Computed values

Q: What does DFT (r2SCAN) give for NiAlCr$_4$S$_8$ (F$\bar{4}$3m, cubic)?
A: The F$_{vib}$ including zero-point energy at 50 K is 49 meV per atom, the F$_{vib}$ including zero-point energy at 100 K is 47 meV per atom, the F$_{vib}$ including zero-point energy at 200 K is 37 meV per atom, the F$_{vib}$ including zero-point energy at 298 K is 17 meV per atom, the F$_{vib}$ including zero-point energy at 600 K is -83 meV per atom and the F$_{vib}$ including zero-point energy at 1000 K is -273 meV per atom.

Task: estimate the DFT (r2SCAN) result for the (100) surface of Ti6AuGa (Pm-3) (ending in Ti2Ga over Ti).
Answer: workfunction 4.07 eV

Q: What does r2SCAN+U give for KZnCrF$_6$ (P$\bar{3}$1c, trigonal) (at 300 kelvin)?
A: The percentage ratio of third-order to harmonic forces under classical thermal sampling is 20, the four-phonon share of heat-carrying phonon scattering in per cent is 13 and the coherence contribution to lattice thermal conductivity in percent is 14.

Q: What does PET-OMat-S (machine-learned potential) give for Cu$_2$Ni$_3$Sn$_2$ (C2/m, monoclinic) (+0.75% equibiaxial strain in (001))?
A: The strain energy E$_s$ is 0.895 meV per atom and the average in-plane stress (σ$_{xx}$ + σ$_{yy}$)/2 (tensile > 0) is 1.171 GPa.